* InGaSe3 in No. 169, gap: own, wavelength: 589, thickness: 500: r2SCAN with independent particles and r2SCANh's gap, at 589 nm refractive index at 589 nm, if that lies below the direct gap 2.781, birefringence at 589 nm, if that lies below the direct gap 0.049